Computed values

Within vdW-DF-cx, Se_S (site 2 of 3) in PtS6Ta2 (C2/m) (1 in 18) (remark: doubtful: it includes the strain energy of another functional's geometry) is found to have a substitutional energy of 0.72 eV.